Calculated properties

- orthorhombic Mo2O8Zr, +1.6% biaxial strain parallel to (001), zero out-of-plane strain: B1WC theoretical direct band gap 4.746 eV